Q: What does DFT-r2SCAN give for tetragonal Hf₂NbSb in P4/mmm?
A: The volume of the unit cell (Z = 1) is 82.52 Å³.

Q: What does DFT-r2SCAN give for tetragonal Ag₂RhCu in P4mm?
A: The volume of the unit cell (Z = 1) is 59.79 Å³.

Q: What does r2SCAN+rVV10 give for orthorhombic Ba₂GdInSe₅ in Cmc2₁?
A: The volume of the unit cell (36 atoms) is 1076 Å³.

Q: What does DFT-r2SCAN give for rhombohedral Tl₂InCrI₆ in R3̄?
A: The volume of the unit cell (hexagonal axes, Z = 3) is 1225 Å³.